DFT results

[r²SCAN] Rh2CuGa [Fm-3m], (111) surface, ending in half a plane of Ga over Rh: out-of-plane displacement of outer gallium atoms (positive away from the slab centre) = -0.24 Å
[r2SCAN+U] In11CrW12O48 [Fmmm]: K0 = 216 GPa
[r2SCAN+rVV10] Cs3AuTe2 [R-3c]: volume = 50.7 Å3/atom
[r2SCAN+rVV10, from the elastic constants] AsMo2Te4 [P-3m1, no. 164]: longitudinal sound velocity vl (polycrystalline average) = 3.23 km s⁻¹, polycrystalline shear wave velocity vs = 1.98 km s⁻¹, Debye temperature (TD) derived from the elastic tensor = 207 K
[r2SCAN with HSE06 band edges] Zr3Rh/HfSiO4 interface (remark: a learned potential made the glass; doubtful): p-type Schottky barrier = 4.854 eV
[r2SCAN+rVV10] Br2Cl4Rb2Sn [I4/mmm, no. 139]: calculated VBM–CBM gap = 2.30 eV
[r²SCAN] Ta2IrAl3 [P63/mmc]: crystal density = 11.53 g/cc, mean nearest-neighbor separation = 2.629 Å, cell length a = 5.130 Å, cell parameter along the c axis = 8.028 Å, mean bond length between the Ir site and its 6 nearest neighbours = 2.510 Å
[r²SCAN] AlAs2Ga3N2 [Pm, no. 6], +2% biaxial strain in the (001) plane, other dimensions held: mean nearest-neighbor separation = 2.066 Å, d_min(As–first shell) = 2.392 Å, maximum first-shell bond length around arsenic = 2.470 Å
[r2SCAN+rVV10] C6H8O6U [P-1, no. 2]: second-order elastic constant C44 = 11.5 GPa, second-order elastic constant C55 = 5.5 GPa, second-order elastic constant C66 = 31.9 GPa, second-order elastic constant C14 = 2.5 GPa, second-order elastic constant C15 = 0.1 GPa, second-order elastic constant C16 = 18.5 GPa
[r²SCAN] O9P3Pr [C222_1, no. 20] (remark: without LO-TO splitting): highest-frequency Γ mode without LO–TO splitting = 1280 cm-1
[r²SCAN] amorphous Fe77Si12Zr11 (remark: a learned potential made the glass): mass per unit volume = 7.130 g/cc, E_form = -0.042 eV/atom
[r²SCAN] Fe3Ga3Mn2 [Pmmm, no. 47]: shear modulus G = 58 GPa, Young's modulus = 148 GPa
[a search for surface states (r2SCAN+rVV10)] Be2MgTe4Zn [Pc, no. 7], face: (0 1 0) (remark: may differ on a face or cut of like energy): calculated electronic gap of the surface = 2.35 eV
[GGA-PBEsol] GaPt2Sc [P6_3/mmc, no. 194]: lowest zone-center optical phonon frequency (negative if imaginary) = 58.90 cm-1
[r2SCAN shifted to the HSE06 gap] MoNaO4Rb [P2_1/m, no. 11]: refractive index nb at 589 nm = 1.72, refractive index at 5° from [001] at a wavelength of 589 nm = 1.74, index of refraction at 589 nm approximately perpendicular to the bc-plane = 1.77
[Boltzmann equation in PET-MAD, on a structure that the potential relaxed and DFT didn't] HgIn2SnP4 [I-42m], temperature: 300, grain: 50: orientationally averaged κph at T = 300 K from the BTE with MLIP force constants = 8.47 W m⁻¹ K⁻¹, lattice thermal conductivity (LTC) along the highest-LTC direction, MLFF-based BTE, 300 K = 8.63 W m⁻¹ K⁻¹, κL along the lowest-κ direction at 300 K (MLIP, BTE) = 8.15 W m⁻¹ K⁻¹, lattice thermal conductivity anisotropy ratio κ_max/κ_min at 300 K (BTE, machine-learned potential) = 1.06, direction-averaged LTC in the isotopically pure limit at 300 K (MLP-based phonon BTE) = 8.61 W m⁻¹ K⁻¹, avg. phonon linewidth/frequency (300 K, BTE, ML potential) = 0.58 %
[r²SCAN] CCuLiO3 [Ibca, no. 73], (010) facet (remark: may be polar): surface energy = 0.70 J/m^2
[r²SCAN] Ni7PtSi8 [P-1]: Ni–Si nearest-neighbor distance = 2.24 Å, Pt–Si nearest-neighbor distance = 2.37 Å
[r2SCAN+U] NpO6Pb2Tl2 [C2/m, no. 12]: average atomic basin volume of thallium from Bader analysis = 29.8 Å3, average atomic basin volume of lead from Bader analysis = 23.6 Å3, average atomic basin volume of neptunium from Bader analysis = 14.2 Å3, average atomic basin volume of oxygen from Bader analysis = 15.3 Å3
[MACE-MPA-0 (machine-learned potential)] Al6CrZr [P4/mmm, no. 123]: K0 = 119 GPa
[r²SCAN] Al11O15N [P1]: hole polaron coupling constant α = 5.3, Fröhlich α for electrons = 1.5
[the study of a defect (r2SCAN+rVV10, along one configuration coordinate)] Zn3TeSe2 [Cc], Ge on Te's site: full width at half height of the defect luminescence band at 300 K = 0.31 eV, HR factor of the defect = 13.7
[r2SCAN+DMFT at 600 K with a fixed double counting, paramagnetic] B2FeMn4Si [I4/mcm, no. 140], double counting: fixed, kelvin: 600: paramagnetic DMFT band gap = 0.0 eV, max. local √⟨m_z²⟩ (DMFT) = 2.14 μB
[r2SCAN + spin-orbit coupling] BaH4KLi [Cmcm, no. 63]: magnitude of the valence-band spin splitting = 0.00 meV, valence-band spin-splitting coefficient α = 0.00 eV Å, conduction band spin-splitting energy = 0.00 meV, spin-splitting parameter α of the conduction band = 0.00 eV Å